{"formula": "BaSn3S4", "sg": "Pm", "xc": "a fit to the RPA's screening (on r2SCAN's bands)", "screening wavenumber [Å⁻¹]": 1.21}
{"formula": "Be7SiN6", "sg": "Pmm2, no. 25", "xc": "a fit to the RPA's screening (on r2SCAN's bands)", "screening wavenumber [Å⁻¹]": 1.49}
{"formula": "Zn2Ti3O8", "sg": "P21", "xc": "a fit to the RPA's screening (on r2SCAN's bands)", "screening wavenumber [Å⁻¹]": 1.30}
{"formula": "defect chalcopyrite CdIn2Te4", "sg": "I-4", "xc": "a fit to the RPA's screening (on r2SCAN's bands)", "screening wavenumber [Å⁻¹]": 1.12}
{"formula": "HgNa2SiTe4", "sg": "I-4, no. 82", "xc": "a fit to the RPA's screening (on r2SCAN's bands)", "screening wavenumber [Å⁻¹]": 1.06}